Simulation summary

Ca2H2(CN2) (space group P-3m1) by r²SCAN, of the electrons alone, at long wavelengths → index of refraction 1.838, birefringence δ 0.297
monoclinic W3Y2Rb2O13 (space group C2/c) by r²SCAN, of the electrons alone, at long wavelengths → index of refraction 1.651, birefringence δ 0.098
orthorhombic GaNdBaO4 (space group P2_12_12_1) by r²SCAN, of the electrons alone, at long wavelengths → index of refraction 2.015, birefringence δ 0.018
rhombohedral V2Ta2PbO11 (space group R-3m) by r²SCAN, of the electrons alone, at long wavelengths → index of refraction 2.120, birefringence δ 0.094
pyrite-type RuS2 (space group Pa-3) by r²SCAN, of the electrons alone → index of refraction 3.805, birefringence δ 0.000
LuGaF6 (space group Fm-3m) by r²SCAN, of the electrons alone, at long wavelengths → index of refraction 1.413, birefringence δ 0.000
tetragonal TiCdCu2Te4 (space group P-42m) by r²SCAN, of the electrons alone → index of refraction 2.810, birefringence δ 0.129
Pb2ScTaO6 (space group R3) by r²SCAN, of the electrons alone, at long wavelengths → index of refraction 2.390, birefringence δ 0.039 [expt.: Pb2ScTaO6 (perovskite): refractive index 2.489 (single crystal, at 590 nm, prism critical angle)]
orthorhombic SrBr2 (strontium dibromide) (space group Pmn2_1) by r²SCAN, of the electrons alone, at long wavelengths → index of refraction 1.740, birefringence δ 0.009
orthorhombic LuCs2F5 (space group Amm2) by r²SCAN, of the electrons alone, at long wavelengths → index of refraction 1.516, birefringence δ 0.009
SiGeO4-LAU (2 CF2 bridges) by PBE-D4 → refractive index n 1.525, ε_static 4.21, mass density 2.59 g/cm^3
Sc3Al2C2O2N (space group R-3m) by r²SCAN, of the electrons alone, at long wavelengths → index of refraction 2.875, birefringence δ 0.291